First-principles data

Task: estimate the EAM (force field) result for NiCu2Al (R3m) (remark: doubtful: it relaxed to a cell whose proportions differ from the given one's by over 8%).
Answer: unit cell volume (hexagonal axes, 12 atoms) 153.2 Å³

Q: What does r²SCAN give for SrTaCu2As3 (P1)?
A: The cell volume (Z = 2) is 315.1 Å³.